First-principles data

r²SCAN predicts that Bi₂CdRhO₆ in R3 has an energy above hull of 67 meV/atom, a cohesive energy of 3.94 eV/atom, a states at Fermi level of 0.17 per eV per atom, an unenhanced Sommerfeld coefficient of 3.9 mJ/(mol K²), a density of 8.84 g/cm³ and a formation energy with spin-orbit coupling of -1.036 eV/atom.
r²SCAN predicts that CaSc₃ in P-6m2 has an energy above hull of 121 meV/atom, a cohesive energy of 3.42 eV/atom, a states at Fermi level of 0.77 per eV per atom, an unenhanced Sommerfeld coefficient of 7.32 mJ/(mol K²) and a density of 2.59 g/cm³.
r²SCAN predicts that Sc₄GaO in Cmcm has an energy above hull of 99 meV/atom, a cohesive energy of 4.90 eV/atom, a states at Fermi level of 0.64 per eV per atom, an unenhanced Sommerfeld coefficient of 9.06 mJ/(mol K²) and a density of 4.16 g/cm³.
r²SCAN predicts that Ti₂Mo₃Si₃ in Ibam has an energy above hull of 14 meV/atom, a cohesive energy of 5.65 eV/atom, a states at Fermi level of 0.55 per eV per atom, an unenhanced Sommerfeld coefficient of 10.32 mJ/(mol K²) and a density of 6.70 g/cm³.
r²SCAN gives MnPd₅Cu₂ in I4/mmm an energy above hull of 34 meV/atom, a cohesive energy of 4.15 eV/atom, a states at Fermi level of 0.59 per eV per atom, an unenhanced Sommerfeld coefficient of 11.04 mJ/(mol K²) and a density of 10.5 g/cm³.
r²SCAN predicts that MnZrTiSe₄ in Cm has an energy above hull of 7 meV/atom, a cohesive energy of 4.71 eV/atom, a states at Fermi level of 0.26 per eV per atom, an unenhanced Sommerfeld coefficient of 4.34 mJ/(mol K²) and a density of 5.57 g/cm³.
r²SCAN predicts that Ni2AgSi4 in R-3m has an energy above hull of 57 meV/atom, a cohesive energy of 4.65 eV/atom, a states at Fermi level of 0.22 per eV per atom, an unenhanced Sommerfeld coefficient of 3.64 mJ/(mol K²) and a density of 5.64 g/cm³.
r2SCAN+rVV10 predicts that AgIrBr₆ in C2/m has an energy above hull of 69 meV/atom, a cohesive energy of 2.70 eV/atom, a states at Fermi level of 0.51 per eV per atom, an unenhanced Sommerfeld coefficient of 9.52 mJ/(mol K²), a density of 5.47 g/cm³ and a formation energy with spin-orbit coupling of -0.250 eV/atom.
r²SCAN predicts that MoRu₃ in Pmmn has an energy above hull of 15 meV/atom, a cohesive energy of 6.17 eV/atom, a states at Fermi level of 0.98 per eV per atom, an unenhanced Sommerfeld coefficient of 9.24 mJ/(mol K²) and a density of 11.85 g/cm³.
r²SCAN predicts that Nd₃Ru₄Ge₁₃ in Pm-3n has an energy above hull of 80 meV/atom, a states at Fermi level of 0.39 per eV per atom, an unenhanced Sommerfeld coefficient of 18.6 mJ/(mol K²) and a density of 7.87 g/cm³.
r²SCAN gives Co₂RuZnC in P4/mmm an energy above hull of 148 meV/atom, a cohesive energy of 4.87 eV/atom, a states at Fermi level of 0.54 per eV per atom, an unenhanced Sommerfeld coefficient of 6.40 mJ/(mol K²) and a density of 8.75 g/cm³.
r²SCAN gives Hf₆RhSn₂ in P-62m an energy above hull of 0.0 meV/atom, a cohesive energy of 6.07 eV/atom, a states at Fermi level of 0.61 per eV per atom, an unenhanced Sommerfeld coefficient of 13.05 mJ/(mol K²), a density of 12.36 g/cm³ and a formation energy with spin-orbit coupling of -0.501 eV/atom.